Calculations on stannite CuZn2InS4 in I-42m with r2SCAN+rVV10 yield a proportion of the equilibrium crystal habit covered by {001} faces of 1.4 %.